formula & symmetry & method & u_rms,∥c(Ca, 298 K) [angstrom] & u_rms,⊥c(Ca, 298 K) [angstrom] & u_rms,∥c(Lu, 298 K) [angstrom] & u_rms,⊥c(Lu, 298 K) [angstrom] & u_rms,∥c(O, 298 K) [angstrom] & u_rms,⊥c(O, 298 K) [angstrom] \\
\hline
Ca3Lu4O9 (calcium lutetium oxide) & R3 & r²SCAN & 0.096 & 0.082 & 0.064 & 0.067 & 0.092 & 0.087 \\